Calculated properties

compound, symmetry, theory, result
LaVGe, No. 129, r2SCAN meta-GGA, nearest neighbours (V–Ge) 2.63 Å; nearest neighbours (La–Ge) 3.10 Å
LiCaP, No. 62, r2SCAN meta-GGA, nearest neighbours (Li–P) 2.55 Å; nearest neighbours (Ca–P) 2.92 Å
SrRuRhP2, I-4m2, r2SCAN meta-GGA, nearest neighbours (Rh–P) 2.32 Å; nearest neighbours (Ru–P) 2.32 Å; nearest neighbours (Sr–P) 3.30 Å
MnCuAu5, No. 123, r2SCAN meta-GGA, nearest neighbours (Cu–Au) 2.58 Å; nearest neighbours (Au–Au) 2.86 Å; nearest neighbours (Mn–Au) 2.86 Å
strontium manganese trioxide, No. 15, r²SCAN+U, nearest neighbours (Mn–O) 1.89 Å; nearest neighbours (Sr–O) 2.59 Å
SrIr2Sb2, C2/m, r2SCAN meta-GGA, nearest neighbours (Ir–Sb) 2.61 Å; nearest neighbours (Sr–Sb) 3.31 Å
YScZnAl, F-43m, r2SCAN meta-GGA, nearest neighbours (Sc–Zn) 3.01 Å; nearest neighbours (Y–Al) 3.01 Å; nearest neighbours (Y–Zn) 3.01 Å
Ti6Co2Ni, No. 69, r2SCAN meta-GGA, nearest neighbours (Ti–Co) 2.59 Å; nearest neighbours (Ti–Ni) 2.60 Å
ZnScInTe3, No. 62, r²SCAN+rVV10, nearest neighbours (Zn–Te) 2.62 Å; nearest neighbours (Sc–Te) 2.95 Å; nearest neighbours (In–Te) 3.41 Å
D022 niobium trialuminide, -, r2SCAN meta-GGA, nearest neighbours (Al–Al) 2.71 Å; nearest neighbours (Nb–Al) 2.71 Å
BaCaPtSi3, No. 69, r2SCAN meta-GGA, nearest neighbours (Pt–Si) 2.32 Å; nearest neighbours (Si–Si) 2.38 Å; nearest neighbours (Ca–Si) 3.32 Å; nearest neighbours (Ba–Pt) 3.38 Å
Ti4VN, Cmc21, r2SCAN meta-GGA, nearest neighbours (Ti–N) 2.00 Å; nearest neighbours (Ti–V) 2.64 Å